Computed values

formula	symmetry	method	unit-cell volume (Z = 2) [Å³]	volume per atom [Å³]
orthorhombic GeMnO4	#65	PBE	115.7	9.645